DFT results

Crystal & Space group & System & measured & Method & Remark & Surface electron affinity [eV] \\
\hline
beta-SrCN$_2$ (11$\bar{2}$0) & - & 7.9 Å thick film & - & HSE06 & - & 1.27 \\
Ba$_2$Mn$_2$As$_2$O (20$\bar{1}$) & C2/m, #12 & As termination above Mn, from the bulk band edges & - & HSE06 & - & 3.09 \\
Mg$_3$VO$_4$ (121) & P2/c, #13 & Mg$_3$VO$_4$ termination above Mg$_3$VO$_4$, from the bulk band edges & - & HSE06 & - & -0.43 \\
Hf$_7$ZrO$_{16}$ (110) & P1, #1 & 4 O termination above 2 O and 2 Hf, from the bulk band edges & - & r2SCAN & - & 1.55 \\
K$_2$SrCr$_2$O$_8$ (01$\bar{1}$2) & R$\bar{3}$m, #166 & O termination above K, from the bulk band edges & - & HSE06 & - & 3.52 \\
Ba$_4$Sn$_3$O$_{10}$ (105) & I4/mmm, #139 & a half layer of Ba$_2$O termination above O, from the bulk band edges & - & r2SCAN & - & 2.57 \\
SrCaAuBi (331) & F$\bar{4}$3m, #216 & a half layer of Au termination above Ca, from the bulk band edges & - & r2SCAN+rVV10 & - & 2.86 \\
GaAs (100) & P4$_2$/mnm, #136 & 6.9 Å thick film & GaAs (F-43m): surface electron affinity = 4 eV (single crystal, (100) face, photoemission yield spectroscopy) & PBEsol & - & 4.26 \\
BaDy$_2$NiO$_5$ (010) & Immm, #71 & 2 O termination above BaDy$_2$NiO, from the bulk band edges & - & r2SCAN+U & 4f levels left out & 2.86 \\
monoclinic GaAlO$_3$ (100) & - & O termination above AlO, from the bulk band edges & - & r2SCAN & - & 3.07 \\
SrLa$_3$MgAlO$_8$ (100) & Amm2, #38 & a half layer of O termination above SrLaAlO$_2$, from the bulk band edges & - & HSE06 & - & 2.31 \\
C6H8KN5O2 & C2/c & (100) surface, ending in H over H and H, from the bulk band edges & - & HSE06 & - & 1.58 \\
Sr$_2$TiPtO$_6$ (100) & I4/m, #87 & 11.0 Å thick film & - & r2SCAN & - & 4.82 \\
kosmochlor (NaCrSi$_2$O$_6$) & - & (110) surface plane, O termination above CrO, from the bulk band edges & - & r2SCAN+U & - & 3.37 \\
SrGe$_2$O$_5$ (100) & P$\bar{1}$, #2 & O termination above Sr, from the bulk band edges & - & HSE06 & - & 4.24 \\
GaCrSnO6 & P42nm & (101) surface, ending in O over GaO, from the bulk band edges & - & r2SCAN & - & 7.58 \\
YIr$_2$O$_6$ (11$\bar{2}$0) & P$\bar{3}$1m, #162 & 5.2 Å thick film & - & r2SCAN & not the ground state & 5.43 \\
Ca3Ga2O6 & I4/mmm & (101) surface, 7.4 Å film & - & PBEsol & - & 3.47 \\
ZrMoN$_2$ (10$\bar{1}$0) & P31m, #157 & 10.6 Å thick film & - & HISS & - & 3.13 \\
In$_3$GaP$_4$ (210) & P$\bar{4}$3m, #215 & P termination above 2 In, from the bulk band edges & - & r2SCAN & - & 3.85 \\
MgVN$_2$ (110) & P2/c, #13 & N termination above Mg, from the bulk band edges & - & HSE06 & - & 3.35 \\
Sr$_9$Cu$_2$Zn$_4$O$_{14}$ (100) & C2/m, #12 & O termination above SrO$_2$, from the bulk band edges & - & HSE06 & - & 0.88 \\
Sr$_2$MnSb$_2$ (010) & Pnma, #62 & Sr$_2$MnSb$_2$ termination above SrSb, from the bulk band edges & - & r2SCAN+rVV10 & - & 3.13 \\
CaCuAs (110) & I4$_1$md, #109 & 4.3 Å thick film & - & r2SCAN & - & 3.69 \\
alpha-CaAlF$_5$ (110) & - & F termination above F and F, from the bulk band edges & - & HSE06 & - & 4.31 \\
Ag3Ga2AlSe6 & I-4 & (103) surface, ending in 3 Ag over 3 Se, 3 Ag, 3 Se and 3 Ga, from the bulk band edges & - & HSE06 & - & 4.21 \\
Bi6IrO12 & R-3 & (10-11) surface, ending in half a plane of BiO over half a plane of O, half a plane of O, half a plane of BiO and BiO, from the bulk band edges & - & r2SCAN & - & 4.48 \\
InGeTe$_3$ (10$\bar{1}$4) & R$\bar{3}$, #148 & Te termination above InTe and Ge, from the bulk band edges & - & HSE06 & - & 4.52 \\
In$_2$AlAs$_3$ (110) & C222$_1$, #20 & 16.9 Å thick film & - & HSE06 & - & 3.58 \\
InGa3N4 & I-42m & (100) surface, 9.3 Å film & - & r2SCAN & - & 3.90 \\
PtS (101) & P4$_2$/m, #84 & Pt termination above 2 S, from the bulk band edges & - & HSE06 & - & 4.65 \\
ZrSnSe$_4$ & P2/c, #13 & 2D form, 1-layer & - & vdW-DF2 & - & 6.03 \\